Computed values

At the DFT-r2SCAN level, Y$_{3}$CSb (Cmmm, No. 65) shows a density of states at the Fermi level of 0.46 per eV per atom.
At the r²SCAN + spin-orbit coupling level, Hf$_{6}$FeSi$_{2}$ (P$\bar{6}$2m, No. 189) shows a spin-only saturation magnetization μ₀M_s of 0.16 T.
According to DFT-r2SCAN, Mn2Co2IrPtAl2 (P-4m2) has a net magnetization of 1.04 T and a spin polarization at E$_{F}$ of 49 %.
At the DFT-HSE06 level, Zr$_{2}$InC (R$\bar{3}$m, No. 166) shows a DOS near E$_{F}$ (about ±0.2 eV) of 0.239 states/eV per atom and an average v$_{F}$ of 6.848 10⁵ m/s.
At the DFT-r2SCAN level, orthorhombic yttrium nickelate perovskite shows a theoretical E$_{g}$ (direct) of 0.41 eV.
According to DFT-r2SCAN, Hf$_{4}$In$_{5}$Al$_{2}$ (P2/m, No. 10) has a 400–700 nm absorption cross section per volume of a sphere in water in the small-particle limit of 11 μm²/μm³ and a 700–1350 nm absorption cross section per volume of a sphere in water in the small-particle limit of 4.0 μm²/μm³.
At the vdW-DF-C09 level, InMgTiCl$_{6}$ (P312, No. 149) (lattice parameters set to InCdTiCl$_{6}$ values) shows a largest single-site spin moment (m$_{max}$) of 0.904 Bohr magnetons.
According to r²SCAN+U, NiGa$_{2}$O$_{4}$ (nickel gallate) (P4$_{1}$22, No. 91) (temp. 300 K) has a cubic anharmonic force as a percentage of the harmonic force at classical thermal displacements of 15, a percentage of the inverse lifetime of heat-carrying phonons due to four-phonon collisions of 3 and a percentage of lattice thermal conductivity from wave-like tunnelling of 2.
According to DFT-r2SCAN, the (110) surface of Cs3Bi2NbV2O12 (Cc) has a surface energy per unit area of 0.32 J/m^2.
At the DFT-r2SCAN level, Ca$_{2}$In$_{6}$Sn (P$\bar{3}$m1, No. 164) shows a Bader partial charge averaged over Ca sites of 1.38 e, a Bader partial charge averaged over In sites of -0.39 e and a Bader partial charge averaged over Sn sites of -0.41 e.
At the r²SCAN+U+rVV10 level, MgCr2F12 (P-1) shows an energy above the ground-state hull of 0.0 meV per atom and a mass per unit volume of 3.35 g cm⁻³.
At the r²SCAN+rVV10 level, YScTe$_{2}$ (R$\bar{3}$m, No. 166) shows a band center ε_5p − E$_{F}$ of occupied Te states of -4.69 eV.
At the r²SCAN+U level, Na$_{2}$Ni$_{3}$O$_{5}$ (P$\bar{1}$, No. 2) shows a max. atomic moment of 1.67 Bohr magnetons, a net magnetization of 0.00 T and a magnetic energy difference ΔE = E$_{other}$ − E$_{FM}$ (lowest-energy other order) of -42 meV per magnetic atom.
At the r²SCAN+U and HSE06 level, InVF4 (C2/c) shows a frequency ω of the strongest infrared-active mode of 489 cm-1, an infrared intensity I$_{IR}$ of the strongest IR-active phonon of 651 km/mol, a sum of IR intensities of 2553 km/mol and a frequency of the highest polar LO mode of 631 cm-1.
At the DFT-r2SCAN level, the Si(110)/Zr$_{5}$Si$_{3}$ interface, with interfacial P shows an interfacial energy per unit area (γ$_{int}$) of 0.51 J/m^2.
At the DFT-r2SCAN level, Li$_{5}$Ni$_{3}$N$_{3}$ (P$\bar{6}$2m, No. 189) shows a plasma frequency ω$_{p}$ of 5.11 eV, a root-mean-square Fermi velocity of 6.14 ×10⁵ m/s, a ρ$_{0λ}$ product of 11.5 ×10⁻¹⁶ Ω m², a lowest plasma frequency ω$_{p}$ of 1.22 eV, a ħω_p (max) of 8.69 eV and a resistivity–mean free path product along the best axis of 3.98 ×10⁻¹⁶ Ω m².
According to PET-OMATPES (a learned potential that was trained on r²SCAN), at its own relaxed structure and not DFT's, C15 LaIr$_{2}$ has an E$_{f}$ of -0.80 eV atom⁻¹.
At the r²SCAN+rVV10 shifted to the HSE06 gap level, KPbAsF$_{6}$ (P3, No. 143) shows a n(E ⊥ c) at 589 nm of 1.70 and a n$_{c}$(589 nm) of 1.65.
At the DFT-HSE06 level, KCdMnCl6 (C2/c) shows a theoretical band-gap energy of 1.91 eV.
According to PET-OMAD-S (machine-learned potential), Na3TaSe4 (I-42m) has a single-crystal elastic constant C44 of 2.73 GPa, a ν (Hill average) of 0.450, a polycrystalline longitudinal elastic wave velocity v$_{l}$ of 2.467 km/s, a polycrystalline shear wave velocity of 0.747 km/s and a Debye temperature (elastic) of 79.93 K.
According to the study of adsorption in HSE06 (starting from r²SCAN+rVV10's structures), a (10$\bar{1}$4)-oriented surface of Sb$_{4}$Te$_{2}$S (R$\bar{3}$m, No. 166) has a CO adsorption energy (HSE06) of 0.01 eV.
At the DFT-r2SCAN level, NaBa$_{2}$ReN$_{4}$ (P2$_{1}$/m, No. 11) shows a G of 24.7 GPa, a modulus of elasticity in tension of 64.9 GPa, a Poisson's ratio ν of 0.32, a mass per unit volume of 6.13 g cm⁻³, a hydrostatic bulk modulus of 52.7 GPa and a universal anisotropic index of 2.1.
At the DFT (LDA) level, In$_{2}$Ga$_{5}$As$_{6}$Sb (R3m, No. 160) (remark: doubtful: it includes the strain energy of another functional's geometry) shows an E$_{f}$ of -0.24 eV atom⁻¹.
At the r²SCAN+U level, Ti$_{4}$O$_{7}$ (tetratitanium heptoxide) (C2/m, No. 12) shows a Bader partial charge averaged over Ti sites of 2.21 e and a Bader partial charge averaged over O sites of -1.27 e.
According to DFT-HSE06, Mg$_{2}$VF$_{6}$ (P4$_{2}$/mnm, No. 136) has a high-frequency relative permittivity of 2.08, a RI of 1.44, an optical birefringence of 0.015, a below-gap reflectance of 0.033 and an electronic polarizability α$_{e}$ of 6.47 Å³ per formula unit.
According to DFT-r2SCAN, UOs$_{2}$Si$_{2}$ (I4/mmm, No. 139) has a D(E$_{F}$) with spin-orbit interaction of 0.66 per eV per atom.
At the DFT-PBEsol level, LaPdAs (I4$_{1}$md, No. 109) shows an E$_{f}$ of -1.22 eV atom⁻¹.
At the DFT-HSE06 level, Nb$_{2}$NiBi (P2$_{1}$/m, No. 11) (+1% equibiaxial strain in (010)) shows a DOS near E$_{F}$ (about ±0.2 eV) of 0.545 states/eV per atom, an elastic strain energy of 1.184 meV per atom and a ⟨σ$_{∥}$⟩ (tension positive) of 0.978 GPa.
At the r²SCAN+rVV10 level, LiCr4Tc(CO)20(C2HNF2)3(CN)F2 (P1) shows a G of 6 GPa and a modulus of elasticity in tension of 17 GPa.
According to r²SCAN+rVV10 shifted to the HSE06 gap, WMo$_{2}$Te$_{2}$Se$_{4}$ (P3m1, No. 156) has a n(E ⊥ c) at 589 nm of 4.53 and a n$_{c}$(589 nm) of 3.47.
At the r²SCAN+rVV10 with HSE06 band edges level, Al on Zn's site in Zn3Te2Se (Cc) (site 4a at 0 0.08 0) shows a trap level E$_{t}$ − E$_{v}$ (0/+1) of 2.21 eV and a trap depth E$_{c}$ − E$_{t}$ (0/+1) of 0.02 eV.
At the DFT-r2SCAN level, MnCo$_{2}$NiGa$_{4}$ (R$\bar{3}$m, No. 166) shows a T$_{MFA}$ of 845 K and an asymptotic Curie temperature of 622 K.